[DFT (r2SCAN)] RbLiZnS2 [I-4m2, tetragonal]: energy above the hull (EAH) = 0.0 meV atom⁻¹, E_coh per atom = 3.27 eV/atom, calculated density = 3.41 g/cc
[r2SCAN+rVV10] NaAgPuCl6 [P-31c, trigonal]: energy above the hull (EAH) = 8 meV atom⁻¹, E_coh per atom = 3.58 eV/atom, calculated density = 4.19 g/cc, ΔE_f with SOC = -1.823 eV/atom
[r2SCAN+rVV10] Cs3SbAt [C2/m, monoclinic]: energy above the hull (EAH) = 34 meV atom⁻¹, calculated density = 4.45 g/cc, ΔE_f with SOC = -0.939 eV/atom
[r2SCAN+rVV10] C11H13NO3S [P-1, triclinic]: energy above the hull (EAH) = 185 meV atom⁻¹, E_coh per atom = 4.79 eV/atom, calculated density = 1.46 g/cc
[r2SCAN+U] TiVO4 [P1, triclinic]: energy above the hull (EAH) = 28 meV atom⁻¹, calculated density = 4.00 g/cc
[r2SCAN+rVV10] PbGa2Se2S2 [Cccm, orthorhombic]: energy above the hull (EAH) = 16 meV atom⁻¹, E_coh per atom = 3.71 eV/atom, calculated density = 5.48 g/cc, ΔE_f with SOC = -0.707 eV/atom
[r2SCAN+rVV10] Cs2DyCl5 [Pnma, orthorhombic] (remark: 4f levels left out): energy above the hull (EAH) = 0.0 meV atom⁻¹, calculated density = 3.84 g/cc
[DFT (r2SCAN)] Y2W2O7(TeO3)2 [P-1, triclinic]: energy above the hull (EAH) = 0.0 meV atom⁻¹, E_coh per atom = 5.87 eV/atom, calculated density = 6.64 g/cc, ΔE_f with SOC = -2.408 eV/atom